Simulation summary

Task: estimate the r²SCAN result for MoPdSr<sub>2</sub>O<sub>6</sub> in C2/m.
Answer: abs(C<sub>Q</sub>) for Mo 7.17 MHz and highest NQR transition frequency for Mo 2.14 MHz

Task: estimate the r²SCAN result for MgNi2RhN in P4/mmm.
Answer: abs(C<sub>Q</sub>) for Ni 18.8 MHz, highest NQR transition frequency for Ni 9.95 MHz, rhodium electric field gradient (V<sub>zz</sub>) 2.16 ×10²¹ V/m², η of the EFG at Rh 0.00, nitrogen electric field gradient (V<sub>zz</sub>) 0.74 ×10²¹ V/m² and η of the EFG at N 0.00

Q: What does r2SCAN+U give for CoK<sub>2</sub>F<sub>6</sub> in Fm-3m?
A: The abs(C<sub>Q</sub>) for Co is 150 MHz, the highest NQR transition frequency for Co is 32.2 MHz, the fluorine electric field gradient (V<sub>zz</sub>) is 17.5 ×10²¹ V/m² and the η of the EFG at F is 0.15.

Task: estimate the r2SCAN+rVV10 result for Gd2Sc2BI5 in C2/m.
Answer: abs(C<sub>Q</sub>) for Sc 14.7 MHz, highest NQR transition frequency for Sc 3.07 MHz, boron electric field gradient (V<sub>zz</sub>) -0.44 ×10²¹ V/m², η of the EFG at B 0.54, abs(C<sub>Q</sub>) for B 0.430 MHz and highest NQR transition frequency for B 0.225 MHz